SevenNet-l3i5 (machine-learned potential) predicts that MgRh2Sn [Fm-3m] has a unit cell volume of 256.5 Å³ and a number of atoms in the cell of 16.